1T-SSeSn (-0.5% biaxial strain in the (0001) plane) was studied in PBE+D3(BJ) (remark: doubtful), where its directionally averaged hole effective mass (harmonic mean) equals 0.630 m0. Within GGA-PBE, InAlP2 (P-4m2) is found to have a directionally averaged hole effective mass (harmonic mean) of 0.259 m0.